[r²SCANh] ScAuPb (space group F-43m): volume of the conventional unit cell = 281.6 Å³, number of atoms in the cell = 12
[rMS-RPBEl] Ru2LaMgGe2 (space group P4mm): volume of the conventional unit cell = 119.3 Å³, number of atoms in the cell = 6, volume per atom = 19.88 Å³